cesium scandium telluride (CsScTe4) (I4_1/a, no. 88) by r2SCAN+rVV10 → net moment per formula unit 0.00 μB